According to DFT-HSE06, IrCaBr<sub>6</sub> in C2/m has a size of the largest magnetic moment inside any iridium atomic sphere of 0.60 μ_B.
At the DFT-HSE06 level, ZnCaRbF<sub>6</sub> in Imma shows a size of the largest magnetic moment inside any zinc atomic sphere of 0.30 μ_B and a size of the largest magnetic moment inside any fluorine atomic sphere of 0.17 μ_B.
At the DFT-HSE06 level, NiTl<sub>2</sub>AsF<sub>6</sub> in P-1 shows a size of the largest magnetic moment inside any nickel atomic sphere of 1.75 μ_B and a size of the largest magnetic moment inside any arsenic atomic sphere of 0.21 μ_B.
At the DFT-HSE06 level, AgCoInF6 in P-31c shows a size of the largest magnetic moment inside any cobalt atomic sphere of 2.66 μ_B.
According to DFT-HSE06, MnSrLi<sub>2</sub>Br<sub>6</sub> in R3 has a size of the largest magnetic moment inside any manganese atomic sphere of 4.57 μ_B.
According to DFT-HSE06, CoZnF<sub>5</sub> in P2<sub>1</sub>/c has a size of the largest magnetic moment inside any cobalt atomic sphere of 3.17 μ_B and a size of the largest magnetic moment inside any fluorine atomic sphere of 0.14 μ_B.
According to DFT-HSE06, perovskite FeYbO<sub>3</sub> has a size of the largest magnetic moment inside any iron atomic sphere of 3.98 μ_B and a size of the largest magnetic moment inside any ytterbium atomic sphere of 0.99 μ_B.
According to DFT-HSE06, Nb<sub>5</sub>O<sub>9</sub> in P-1 has a size of the largest magnetic moment inside any niobium atomic sphere of 0.53 μ_B.
According to DFT-HSE06, CoAgNaBr<sub>4</sub> in I-4 has a size of the largest magnetic moment inside any cobalt atomic sphere of 2.63 μ_B.
At the DFT-HSE06 level, NbS2 in P-6m2 shows a size of the largest magnetic moment inside any niobium atomic sphere of 0.50 μ_B.
At the DFT-HSE06 level, ZrNb2Te6 in C2/m shows a size of the largest magnetic moment inside any niobium atomic sphere of 0.48 μ_B.
At the DFT-HSE06 level, ZnCuSr<sub>2</sub>O<sub>2</sub>Se<sub>2</sub> in P3m1 shows a size of the largest magnetic moment inside any copper atomic sphere of 0.59 μ_B and a size of the largest magnetic moment inside any oxygen atomic sphere of 0.17 μ_B.
At the DFT-HSE06 level, Cs2U(PO4)2 in P-3m1 shows a size of the largest magnetic moment inside any uranium atomic sphere of 1.69 μ_B.
According to DFT-HSE06, RhFe<sub>2</sub>Cl<sub>8</sub> in Cm has a size of the largest magnetic moment inside any iron atomic sphere of 3.90 μ_B and a size of the largest magnetic moment inside any chlorine atomic sphere of 0.21 μ_B.
At the DFT-HSE06 level, IrFeMg<sub>2</sub>O<sub>6</sub> in R3 shows a size of the largest magnetic moment inside any iron atomic sphere of 3.93 μ_B, a size of the largest magnetic moment inside any iridium atomic sphere of 0.81 μ_B and a size of the largest magnetic moment inside any oxygen atomic sphere of 0.17 μ_B.
At the DFT-HSE06 level, Mn3Cr3Te2O16 in P1 shows a size of the largest magnetic moment inside any manganese atomic sphere of 3.29 μ_B and a size of the largest magnetic moment inside any chromium atomic sphere of 2.43 μ_B.
According to DFT-HSE06, Sc<sub>4</sub>NiCaO<sub>8</sub> in R3m has a size of the largest magnetic moment inside any nickel atomic sphere of 1.71 μ_B.
According to DFT-HSE06, NiKFr<sub>2</sub>F<sub>6</sub> in I4/mmm has a size of the largest magnetic moment inside any nickel atomic sphere of 0.85 μ_B.
At the DFT-HSE06 level, Re<sub>2</sub>CrO<sub>8</sub> in C2/m shows a size of the largest magnetic moment inside any chromium atomic sphere of 2.92 μ_B.
According to DFT-HSE06, Cu6MgOF11 in P1 has a size of the largest magnetic moment inside any copper atomic sphere of 0.73 μ_B and a size of the largest magnetic moment inside any oxygen atomic sphere of 0.27 μ_B.
According to DFT-HSE06, NiWO<sub>9</sub>P<sub>2</sub> in Pnma has a size of the largest magnetic moment inside any nickel atomic sphere of 1.72 μ_B.
At the DFT-HSE06 level, NiOBr in P4/nmm shows a size of the largest magnetic moment inside any nickel atomic sphere of 1.62 μ_B and a size of the largest magnetic moment inside any oxygen atomic sphere of 0.12 μ_B.
At the DFT-HSE06 level, Ti<sub>2</sub>LiCl<sub>6</sub> in C2/m shows a size of the largest magnetic moment inside any titanium atomic sphere of 1.18 μ_B.
According to DFT-HSE06, CoNi<sub>3</sub>Cs<sub>2</sub>F<sub>12</sub> in C2/m has a size of the largest magnetic moment inside any cobalt atomic sphere of 3.21 μ_B and a size of the largest magnetic moment inside any nickel atomic sphere of 1.52 μ_B.